Computed values

## B₄N₃P [Cm]
PBEsol results
conventional cell volume (16 atoms): 141.8 Å³

## Mg₆TlIn₃Ga₆ [C2]
MACE-MPA-0 (machine-learned potential) results
unit cell volume (Z = 2): 694.4 Å³
volume per atom: 21.70 Å³

## Li2TeBr4I2 [I4/m]
HSE06 results
cell volume (18 atoms): 668.6 Å³

## Ga₄P₃Bi [P4̄3m]
vdW-DF3-opt2 results
unit cell volume (Z = 1): 184.5 Å³

## carbon ditelluride [Pnma]
rVV10 results
unit cell volume (12 atoms): 402.8 Å³

## RbBiSe₂ [R3̄m]
PBEsol results
volume of the conventional unit cell (hexagonal axes): 376.4 Å³
number of atoms in the cell: 12

## LuAgO [P4/nmm]
BLYP results
unit cell volume (Z = 2): 112.7 Å³

## SnCd₃STe₃ [P3m1]
r2SCAN results
cell volume V: 272.3 Å³
number of formula units Z: 1

## HfZr2Ir2Cu [C2/m]
PBEsol results
remark: doubtful: it relaxed to a cell whose proportions differ from the given one's by over 8%
volume of the unit cell: 410.0 Å³
number of atoms in the cell: 24

## Sr2Ru4Si2AsP [Amm2]
PBEsol results
remark: doubtful: it relaxed to a cell whose proportions differ from the given one's by over 8%
cell volume V: 354.5 Å³
number of atoms in the cell: 20
volume per atom: 17.72 Å³

## ordered Hf₀.₅Ti₀.₅Se₂ [P2/m]
rev-vdW-DF2 results
unit-cell volume (6 atoms): 138.5 Å³
volume per atom: 23.09 Å³

## HfFePd6 [P4/mmm]
r2SCAN results
remark: not the ground state
volume of the unit cell (Z = 2): 242.0 Å³

## Li3Ag2F5 [Immm]
vdW-DF results
conventional cell volume: 255.0 Å³
number of formula units Z: 2
volume per atom: 12.75 Å³

## Rh5Pt [P4/mmm]
HSEsol results
cell volume: 80.71 Å³
number of atoms in the cell: 6

## NaCu₄SeS₃ [P3m1]
r2SCAN results
unit cell volume: 156.0 Å³
number of atoms in the cell: 9
volume per atom: 17.33 Å³

## monoclinic HfO2 [P21/c]
PBE0 results
volume of the conventional unit cell (12 atoms): 138.7 Å³

## LaHfGe₃ [P6₃/mmc]
r2SCAN results
unit cell volume: 218.8 Å³
number of atoms in the cell: 10

## C₈H₁₀FNO [P1̄]
r2SCAN+D3(BJ)-ATM results
volume of the unit cell (42 atoms): 356.3 Å³

## silver antimony telluride [R3̄m]
OFR2 results
cell volume (hexagonal axes): 326.5 Å³
number of atoms in the cell: 12

## La₂IrSi₃ [P6/mmm]
PBE results
conventional cell volume (12 atoms): 260.8 Å³

## Sn₇Se₂Te₅ [C2/m]
LDA results
volume of the unit cell: 814.2 Å³
number of formula units Z: 2

## CsPbFBr₂ [P4/mmm]
LDA results
cell volume (5 atoms): 161.6 Å³
volume per atom: 32.32 Å³

## KAlSeS [P1]
PBEsol results
volume of the conventional unit cell (Z = 4): 443.8 Å³

## ZrAuCu₄ [F4̄3m]
PBEsol results
cell volume: 326.2 Å³
number of formula units Z: 4